First-principles data

At the r2SCAN+rVV10 with HSE06 band edges level, indium antimonide (110) [F-43m] on a zirconium diselenide (0001) [P-3m1] substrate shows a valence-band offset (InSb minus ZrSe<sub>2</sub>) of 0.78 eV and a conduction-band offset (InSb minus ZrSe<sub>2</sub>) of 0.03 eV.
At the TPSSh level, orthorhombic KNaCa<sub>2</sub>I<sub>2</sub>Br<sub>4</sub> [Amm2] shows a theoretical lowest direct bandgap of 4.475 eV.